DFT results

wurtzite MgSe (space group P63mc), electrons by r2SCAN + SOC → S (300 K, doping 1e+18 cm⁻³) -299 μV K⁻¹, S (300 K, doping 1e+19 cm⁻³) -125 μV K⁻¹, S (300 K, doping 1e+20 cm⁻³) -33 μV K⁻¹
Cu3 Ni2 Pt4 (space group No. 12) by r2SCAN → Ni–Cu nearest-neighbor distance 2.59 Å, Pt–Cu nearest-neighbor distance 2.59 Å, Ni–Pt nearest-neighbor distance 2.60 Å
O13 Sc2 Se5 (space group No. 2) by r2SCAN+rVV10 shifted to the HSE06 gap → direct absorption onset at α = 1 μm⁻¹ 4.55 eV, calculated offset of the absorption onset above the band gap 0.05 eV, direct absorption onset at α = 10 μm⁻¹ 5.16 eV, direct absorption coefficient at 589 nm 0.00 per μm, photovoltaic efficiency limit of a 0.5 μm film from direct optical transitions 0.0 %
bcc columbium, Au–vacancy pair moving on the Nb sublattice by r2SCAN → migration energy (E$_m$) for three-dimensional transport 1.09 eV, highest transition state energy for dopant hopping 1.09 eV, activation energy for diffusion 3.65 eV, vacancy formation energy E$_f$ 2.82 eV, E$_{bind}$ of the vacancy-impurity complex (attractive if > 0) 0.26 eV
Au1 Ba1 Ca1 Sb1 (space group No. 216) by r2SCAN+rVV10 → K$_0$ 42 GPa
MoN (10$\bar{1}$0) on a Si (110) substrate by r2SCAN+rVV10 (remark: this method failed a lab check: work of separation) → work of separation 3.11 J/m^2
C1 Sn1 Ti1 V1 (space group No. 164) by r2SCAN → number of 5p electrons per tin atom in filled states 2.8, centroid of the occupied Sn 5p PDOS (E$_F$ = 0) -3.78 eV, number of 2p electrons per carbon atom in filled states 3.4, centroid of the occupied C 2p PDOS (E$_F$ = 0) -4.14 eV
Ca3 S2 Se1 (space group No. 164), N$_{\mathrm{Se}}$, Δμ at the growth limit of lowest defect ΔH$_f$ by r2SCAN with HSE06 band edges → ΔH$_f$ (E$_F$ = E$_{VBM}$ + E$_g$/2) 1.42 eV
Al1 Co2 Fe2 Ga1 V2 (space group No. 115) by r2SCAN + SOC → Co orbital moment for magnetization along the c axis 0.041 μ_B, m$_{orb}$(Co) for M ∥ [1 $\bar{1}$ 0] 0.041 μ_B
Ba2Zn6Sn3 (space group P-62m) by r2SCAN → first-neighbor distance r(Zn–Zn) 2.50 Å, Zn–Sn nearest-neighbor distance 2.71 Å, Ba–Sn nearest-neighbor distance 3.53 Å
monoclinic HfO2 (space group P21/c), Mg on Hf's site next to Sc on Hf's site by PBE0 → (0/-1) CTL above the VBM 1.37 eV, (-1/-3) CTL above the VBM 2.03 eV
Br6 Hf1 Rb2 (space group No. 225) by PET-MAD-S 1.6 (machine-learned potential) → atomic volume 34.1 Å3/atom
C2 Cr1 Mo1 (space group No. 187) by MACE-MPA-0 (machine-learned potential) → polycrystalline shear modulus in the Voigt-Reuss-Hill approximation 141.8 GPa, modulus of elasticity (Hill average) 371.9 GPa, C$_{11}$ 515.9 GPa, C$_{12}$ 223.3 GPa, C$_{13}$ 213.7 GPa, C$_{33}$ 630.1 GPa
La5Ir2 (space group C2/c), (001) surface, 10.9 Å film by r2SCAN → work function 2.89 eV
Co1 Pd2 (space group No. 12) by r2SCAN → calculated E$_g$ 0.00 eV
PtGeSe (space group Pca21) by HSE06 → net magnetic moment μ 0.00 Bohr magnetons per atom
La3Y5O12 (space group Pm) by HSE06 → average distance from Y to its 7 nearest neighbors 2.395 Å, average distance from La to its 7 nearest neighbors 2.495 Å
Ca4PdZn3 (space group Pmm2) by r2SCAN → K$_0$ 38 GPa
In3 Mg3 Sn2 (space group No. 47) by r2SCAN → interband ε$_2$ at 0.5 eV 112, interband ε$_2$ at 0.75 eV 77, interband ε$_2$ at 1 eV 64, interband ε$_2$ at 1.25 eV 40, interband ε$_2$ at 1.5 eV 42, interband ε$_2$ at 2 eV 22
Ba2NbMoO6 (space group Fm-3m) by r2SCAN+U → elastic constant C$_{11}$ 324 GPa, elastic constant C$_{12}$ 87.5 GPa, elastic constant C$_{44}$ 84.2 GPa
ZnInCrS4 (space group Imma) by r2SCAN → number of 3d electrons per zinc atom in filled states 10, DOS-weighted average of E − E$_{VBM}$ over occupied Zn 3d states -6.45 eV, number of 5s electrons per indium atom in filled states 0.9, DOS-weighted average of E − E$_{VBM}$ over occupied In 5s states -6.35 eV, number of 5p electrons per indium atom in filled states 1.6, number of 3d electrons per chromium atom in filled states 4.6
MnRuRh4 (space group P4/mmm) by r2SCAN → density of states at the Fermi level 1.03 per eV per atom
bis(thiourea) cadmium thiocyanate (space group No. 2) by r2SCAN+rVV10 → elastic constant C$_{11}$ 28.1 GPa, elastic constant C$_{12}$ 17.7 GPa, elastic constant C$_{13}$ 17.3 GPa, elastic constant C$_{22}$ 27.9 GPa, elastic constant C$_{23}$ 18.5 GPa, elastic constant C$_{33}$ 45.7 GPa
La2 Rh3 Y2 (space group No. 199) by r2SCAN → atomic volume 24.3 Å3/atom
ScAlN2 (space group Pmc21), N on Al's site by r2SCAN with HSE06 band edges → ZPL for capture of a valence-band hole (initial charge state -1) 2.56 eV, relaxation energy for hole capture in charge state -1 1.16 eV, average phonon energy for hole capture in charge state -1 60 meV, Huang–Rhys factor S (lower bound, hole capture, q = -1) 19.5, classical barrier ΔE$_b$ for non-radiative hole capture in the -1 charge state 0.42 eV, vertical emission energy for radiative hole capture by the -1 state 1.40 eV
MoNiGe2 (space group P4mm) by LDA → density of electronic states g(E) within roughly 0.2 eV on either side of the Fermi level 0.628 states/eV per atom, mean magnitude of the group velocity on the Fermi surface 3.760 10⁵ m/s
Cd1 Fe1 Np1 O6 (space group No. 102) by r2SCAN+U → atomic volume 12.7 Å3/atom
Cl5 K1 Sn2 (space group No. 140) by r2SCAN+rVV10 → K$_0$ 18 GPa
Ag1 Pt9 Sc2 (space group No. 123) by r2SCAN → density of states at the Fermi level 0.89 per eV per atom
GaN covered by a-Y$_2$O$_3$ by dielectric-dependent PBE0 (remark: a learned potential made the glass) → calculated forbidden gap width of the dielectric 5.46 eV
Cu2MnSiSe4 (space group Pmn21) by r2SCAN → average Bader volume of Cu 15.2 Å3, average Bader volume of Mn 15.2 Å3, average Bader volume of Si 9.2 Å3, average Bader volume of Se 29.7 Å3
C$_{12}$H$_{12}$Br$_4$O$_2$ (space group No. 15) by r2SCAN → r2SCAN band gap without spin-orbit coupling 3.54 eV